Computed values

Formula, Symmetry, System, Functional, Remark, Calculated electronic band gap [eV], experiment
LaIrGe2, Cmcm, -, DFT-PBEsol, -, 0.0, -
Ag2BeTe2, Fdd2, -, r2SCAN+rVV10, -, 0.3, -
CuSn4, Ccce, +2% [010] uniaxial strain, DFT-PBEsol, -, 0.0, -
AlPO4, P21, -, DFT-HSE06, -, 7.4, AlPO4 (phase not stated): optical gap 8.1 eV
Ca2Cu4Te3Se, Cm, pressurized to 1.5 GPa, DFT-HSE06, -, 1.7, -
Co2PtCu4, Imm2, on the lattice of Co2PtNi4, DFT-HSE06, -, 0.0, -
TaV3Cu2, P-1, -, OFR2, -, 0.0, -
V4SiTe4S4, F-43m, -, DFT-HSE06, -, 0.9, -
YCuSnS3, P2_1/m, -, DFT-HSE06, -, 2.1, -
KNdTe2, R-3m, -, DFT-HSE06, 4f levels left out, 1.9, -
CaZnSn, P6_3mc, pressurized to 0.5 GPa, DFT-PBEsol, -, 0.0, -
CeOBr2, P6_3/mmc, -, HSE06+D3, -, 2.0, -